Simulation summary

Within r²SCAN+U, Cs<sub>2</sub>WOF<sub>5</sub> (space group I4mm, #107) is found to have a volume per atom of 21 Å^3/atom.